DFT results

At the r²SCAN+SOC level, TiZr2Al [No. 139] shows a unit cell volume of 157.6 Å³ and a number of formula units Z of 2.

According to DFT (r2SCAN), Ca3AsN [No. 204] has a volume of the unit cell (40 atoms) of 852.8 Å³ and a volume per atom of 21.32 Å³.

At the HSEsol level, Mg8Cd23GeSe32 [No. 111] shows a unit-cell volume of 1759 Å³, a number of formula units Z of 1 and a volume per atom of 27.48 Å³.

According to DFT (r2SCAN), Mg3WO6 [No. 14] has a cell volume of 204.0 Å³ and a number of atoms in the cell of 20.